Computed values

At the DFT (r2SCAN) level, rhombohedral Ni2AuIn4 [R-3m, No. 166] shows a modulus of elasticity in shear of 27.9 GPa, an elastic modulus (E) of 76.0 GPa, a negative ratio of transverse to axial strain of 0.36, a mass density of 9.32 g/cm^3, a K of 91.9 GPa and an A^U of 0.73.
According to r²SCAN+rVV10, trigonal ordered CdTe0.5Se0.5 [P3m1, No. 156] has a modulus of elasticity in shear of 13.3 GPa, an elastic modulus (E) of 36.5 GPa, a negative ratio of transverse to axial strain of 0.37, a mass density of 5.70 g/cm^3, a K of 47.2 GPa and an A^U of 0.34.
At the DFT (r2SCAN) level, Tb2AuAl6Si4 [R-3m] shows a modulus of elasticity in shear of 52.2 GPa, an elastic modulus (E) of 131 GPa, a negative ratio of transverse to axial strain of 0.26, a mass density of 5.13 g/cm^3, a K of 91.0 GPa and an A^U of 0.30.
At the r²SCAN+rVV10 level, tetragonal Au4SiSe4 [I-42m, No. 121] shows a modulus of elasticity in shear of 17 GPa and an elastic modulus (E) of 44 GPa.
According to DFT (r2SCAN), orthorhombic V2CoRh6 [Fmmm, No. 69] has a modulus of elasticity in shear of 113 GPa, an elastic modulus (E) of 295 GPa, a negative ratio of transverse to axial strain of 0.30, a mass density of 10.8 g/cm^3, a K of 248 GPa and an A^U of 0.70.
At the r²SCAN+U level, tetragonal NiSbO4 [I41md, No. 109] shows a modulus of elasticity in shear of 89.9 GPa, an elastic modulus (E) of 232 GPa, a negative ratio of transverse to axial strain of 0.29, a mass density of 6.37 g/cm^3, a K of 182 GPa and an A^U of 1.5.
At the r²SCAN+rVV10 level, tetragonal In4PbBi3 [I4/mcm, No. 140] shows a modulus of elasticity in shear of 12 GPa and an elastic modulus (E) of 32 GPa.
At the r²SCAN+U level, triclinic Ni5(PO4)4 [P-1, No. 2] shows a modulus of elasticity in shear of 43.1 GPa and an elastic modulus (E) of 110 GPa.
According to DFT (r2SCAN), tetragonal Mg8CuZn4 [I4/m, No. 87] has a modulus of elasticity in shear of 20.8 GPa, an elastic modulus (E) of 54.6 GPa, a negative ratio of transverse to axial strain of 0.32, a mass density of 3.55 g/cm^3, a K of 49.2 GPa and an A^U of 1.4.
According to DFT (r2SCAN), Sc2Te [Immm] has a modulus of elasticity in shear of 31.5 GPa, an elastic modulus (E) of 81.8 GPa, a negative ratio of transverse to axial strain of 0.30, a mass density of 4.98 g/cm^3, a K of 68.2 GPa and an A^U of 3.3.
According to DFT (r2SCAN), cubic IrCuAl2 [Fm-3m, No. 225] has a modulus of elasticity in shear of 58 GPa and an elastic modulus (E) of 159 GPa.
At the DFT (r2SCAN) level, rhombohedral LaCoRh2Ga4 [R-3m, No. 166] shows a modulus of elasticity in shear of 53.8 GPa, an elastic modulus (E) of 140 GPa, a negative ratio of transverse to axial strain of 0.30, a mass density of 8.38 g/cm^3, a K of 111 GPa and an A^U of 1.1.
At the DFT (r2SCAN) level, tetragonal Sc4Pd5Cu [P4/mmm, No. 123] shows a modulus of elasticity in shear of 35.6 GPa, an elastic modulus (E) of 97.6 GPa, a negative ratio of transverse to axial strain of 0.37, a mass density of 7.64 g/cm^3, a K of 127 GPa and an A^U of 1.2.
According to DFT (r2SCAN), trigonal Al4GeSe3 [P-3m1, No. 164] has a modulus of elasticity in shear of 13 GPa and an elastic modulus (E) of 32 GPa.
According to DFT (r2SCAN), tetragonal Ba3Nb2O7 [I4/mmm, No. 139] has a modulus of elasticity in shear of 69.6 GPa, an elastic modulus (E) of 179 GPa, a negative ratio of transverse to axial strain of 0.29, a mass density of 6.50 g/cm^3, a K of 141 GPa and an A^U of 0.36.
According to DFT (r2SCAN), hexagonal MgCr6P4 [P-6m2, No. 187] has a modulus of elasticity in shear of 74.2 GPa, an elastic modulus (E) of 179 GPa, a negative ratio of transverse to axial strain of 0.21, a mass density of 5.01 g/cm^3, a K of 102 GPa and an A^U of 0.01.